First-principles data

## monoclinic potassium manganese arsenide (KMnAs4) (C2, monoclinic)
r²SCAN results
unit cell volume (12 atoms): 349.4 Å³

## orthorhombic titanium telluride (TiTe3) (Cmcm, orthorhombic)
rVV10 results
conventional cell volume (Z = 4): 457.8 Å³

## MoW3Pt8 (C2/m)
r²SCAN results
conventional cell volume: 365.0 Å³
number of formula units Z: 2

## tetragonal Ba2MnSO6 (P4/mmm, tetragonal)
MACE-MPA-0 (machine-learned potential) results
remark: not the ground state
unit cell volume: 132.7 Å³
number of atoms in the cell: 10

## rock-salt CaO (Fm-3m)
PET-OMat-S (machine-learned potential) results
volume of the conventional unit cell: 113.4 Å³
number of atoms in the cell: 8
volume per atom: 14.17 Å³

## orthorhombic tantalum nickel telluride (TaNiTe5) (Cmcm, orthorhombic)
r²SCAN+rVV10 results
volume of the conventional unit cell: 747.6 Å³
number of atoms in the cell: 28

## TiRh3 (Pm-3m)
PET-OMat-S (machine-learned potential) results
unit cell volume (4 atoms): 56.92 Å³

## monoclinic C6H12ClCuNO5 (Cc, monoclinic)
r²SCAN+rVV10 results
unit cell volume (104 atoms): 879.8 Å³

## FeSn8 (P-62m)
GGA-PBEsol results
unit-cell volume: 218.7 Å³
number of atoms in the cell: 9
volume per atom: 24.30 Å³

## CsNi3Ag5 (P4/nmm)
r²SCAN results
conventional cell volume: 346.3 Å³
number of atoms in the cell: 18
volume per atom: 19.24 Å³

## Ti9N (C2/m)
r²SCAN results
unit cell volume (20 atoms): 314.6 Å³

## TiPtSi (F-43m)
GGA-PBEsol results
unit-cell volume: 199.1 Å³
number of atoms in the cell: 12

## trigonal NiSn2 intermetallic (P-3m1, trigonal)
GGA-PBEsol results
unit cell volume (3 atoms): 59.48 Å³
volume per atom: 19.83 Å³

## rhombohedral Sc4MgIr2Ga intermetallic (R-3m, rhombohedral)
r²SCAN results
conventional cell volume (hexagonal axes): 432.5 Å³
number of atoms in the cell: 24

## InCdVBr6 (P312)
DFT-LDA results
cell volume V (9 atoms): 259.1 Å³
volume per atom: 28.79 Å³

## Co3NiSi8 (R-3m)
GGA-PBEsol results
unit-cell volume (hexagonal axes): 452.6 Å³
number of formula units Z: 3

## tetragonal VPt2 intermetallic (I41/amd, tetragonal)
GGA-PBEsol results
cell volume V: 340.1 Å³
number of atoms in the cell: 24

## monoclinic NiFe intermetallic (C2/m, monoclinic)
GGA-PBEsol results
unit cell volume: 86.38 Å³
number of atoms in the cell: 8

## Ca2Ir2GaAl3 (Cm)
r²SCAN results
unit cell volume: 318.9 Å³
number of formula units Z: 2

## orthorhombic Mo4Pd3Pt intermetallic (Fmm2, orthorhombic)
GGA-PBEsol results
cell volume V: 471.6 Å³
number of atoms in the cell: 32

## beta-NaFeO2-type LiInSe2
r²SCAN+rVV10 results
unit cell volume: 414.7 Å³
number of formula units Z: 4

## YInAl2O6 (R3)
GGA-PBEsol results
unit cell volume (hexagonal axes): 327.2 Å³
number of atoms in the cell: 30
volume per atom: 10.91 Å³

## LiBH4 (Pnma)
r²SCAN results
unit cell volume (Z = 4): 206.4 Å³

## cubic CuRh3 intermetallic (Pm-3m, cubic)
PET-OMAD-S (machine-learned potential) results
unit cell volume (4 atoms): 52.28 Å³
volume per atom: 13.07 Å³